When chalcopyrite BeGeAs2 is calculated with TASK, the calculated min. direct gap minus Eg (TASK mGGA) is 0.51 eV.
When rhombohedral TaLiO2 (R3m) is calculated with TASK, the calculated min. direct gap minus Eg (TASK mGGA) is 0.00 eV.
When rhombohedral ZnRa3O4 (R-3c) is calculated with TASK, the calculated min. direct gap minus Eg (TASK mGGA) is 0.00 eV.
When monoclinic Ba2P7Br (P21/m) is calculated with TASK, the calculated min. direct gap minus Eg (TASK mGGA) is 0.29 eV.